Calculations on Al$_4$N$_3$F$_3$ (space group C2) with PET-MAD-S 1.6 (machine-learned potential) yield a unit-cell volume of 194.2 Å³ and a number of formula units Z of 2.

Calculations on Ba2RhGa2 (space group C2/m) with DFT (r2SCAN) yield a cell volume of 576.0 Å³ and a number of formula units Z of 4.